Simulation summary

1. hexagonal Al3 Ca1 Pd2 (P6/mmm): r2SCAN density 5.16 g/cm³, formation energy with respect to competing phases 49 meV atom⁻¹, cohesive energy of the solid 4.27 eV/atom, N(EF) 0.51 per eV per atom